Simulation summary

When 1L-SnS/1L-BiClTe is calculated with r2SCAN+rVV10, the interlayer binding energy is 15.89 meV/Å², the interlayer distance is 3.471 Å and the interface dipole is 0.005 eV.
We ran r2SCAN+rVV10 on WTe2 on HfSSe (remark: unreliable, as it has next to no gap) and found that its interlayer binding energy is 15.8 meV/Å², its interlayer distance is 3.66 Å and its interface dipole is -0.156 eV.
When 1L-GaSe/1L-WSeTe is calculated with r2SCAN+rVV10, the interlayer binding energy is 14.69 meV/Å², the interlayer distance is 3.713 Å and the interface dipole is 0.054 eV.
We ran r2SCAN+rVV10 on 1L-CaFI/1L-HfSSe and found that its interlayer binding energy is 11.2 meV/Å², its interlayer distance is 3.68 Å and its interface dipole is -0.0745 eV.
We ran r2SCAN+rVV10 on 1L-SnS/1L-GeI₂ and found that its interlayer binding energy is 13.8 meV/Å², its interlayer distance is 3.56 Å and its interface dipole is 0.0867 eV.
When 1L-GaS/1L-BiOI is calculated with r2SCAN+rVV10, the interlayer binding energy is 11.8 meV/Å², the interlayer distance is 3.61 Å and the interface dipole is 0.0115 eV.
When 1L-WSi₂N₄/1L-SnSe is calculated with r2SCAN+rVV10, the interlayer binding energy is 19.08 meV/Å², the interlayer distance is 3.411 Å and the interface dipole is -0.218 eV.
We ran r2SCAN+rVV10 on 1L-MoₓW₁₋ₓS₂ (x = 0.75)/1L-HfSSe and found that its interlayer binding energy is 15.91 meV/Å², its interlayer distance is 3.394 Å and its interface dipole is -0.014 eV.
When WSi2N4 on WSeS is calculated with r2SCAN+rVV10, the interlayer binding energy is 19.63 meV/Å², the interlayer distance is 3.319 Å and the interface dipole is -0.124 eV.
We ran r2SCAN+rVV10 on 1L-SnSb₂Te₄/1L-Bi₂Te₃ (remark: unreliable, as it has next to no gap) and found that its interlayer binding energy is 14.6 meV/Å², its interlayer distance is 3.57 Å and its interface dipole is -0.0408 eV.
When 1L-Cu₂WS₄/1L-MoSTe is calculated with r2SCAN+rVV10, the interlayer binding energy is 14.81 meV/Å², the interlayer distance is 3.496 Å and the interface dipole is 0.084 eV.
We ran r2SCAN+rVV10 on 1L-PtSeS/1L-HfSeS and found that its interlayer binding energy is 14.31 meV/Å², its interlayer distance is 3.287 Å and its interface dipole is 0.037 eV.